Computed values

Q: What does HSE06+SOC give for hole transport in AgLaBaTe2S [Cmcm]?
A: The Seebeck coefficient at 300 K (doping 1e+18 per cm³) is 484 μV/K, the Seebeck coefficient at 300 K (doping 1e+19 per cm³) is 296 μV/K, the Seebeck coefficient at 300 K (doping 1e+20 per cm³) is 138 μV/K and the Seebeck coefficient at 300 K (doping 1e+21 per cm³) is 36 μV/K.